PET-MAD-S 1.6 (machine-learned potential) gives AlMg<sub>3</sub>Pd (No. 59) a unit cell volume (10 atoms) of 191.4 Å³.
PET-OMat-S (machine-learned potential) predicts that As<sub>2</sub>Fe<sub>4</sub>Sc (No. 136) has a unit cell volume (Z = 2) of 186.4 Å³.
PET-OMAD-S (machine-learned potential) predicts that B2 CuSc (No. 221) has a volume of the unit cell (Z = 1) of 33.06 Å³.
SCAN+rVV10 predicts that Ba<sub>3</sub>SSe<sub>2</sub> (No. 71) has a unit cell volume (Z = 2) of 419.6 Å³ and a volume per atom of 34.97 Å³.
DFT (r2SCAN) predicts that N<sub>4</sub>Nb<sub>2</sub>Tb (No. 63) has a unit cell volume (28 atoms) of 329.6 Å³.
hybrid DFT (HSE06) gives GeP<sub>4</sub>Pd<sub>2</sub>Si<sub>5</sub> (No. 1) a conventional cell volume of 206.8 Å³, a number of atoms in the cell of 12 and a volume per atom of 17.23 Å³.
DFT (PBEsol) predicts that Rh2O3(II)-type gallium oxide has a cell volume V (Z = 4) of 188.9 Å³ and a volume per atom of 9.444 Å³.
PET-OMat-S (machine-learned potential) predicts that trigonal tellurium (No. 152) has a conventional cell volume (3 atoms) of 105.5 Å³ and a volume per atom of 35.18 Å³.
DFT-LDA predicts that B2 MnV has a unit-cell volume of 22.19 Å³ and a number of atoms in the cell of 2.
MACE-MPA-0 (machine-learned potential) gives Ba3SnTi2O9 (P4/mmm) a volume of the conventional unit cell (Z = 1) of 203.9 Å³.
AM05 gives HgK<sub>4</sub>P<sub>2</sub> (No. 166) a cell volume (hexagonal axes, 21 atoms) of 744.3 Å³ and a volume per atom of 35.44 Å³.
PET-OMat-S (machine-learned potential) gives CdCoNi<sub>2</sub> (No. 123) a unit-cell volume of 52.18 Å³ and a number of formula units Z of 1.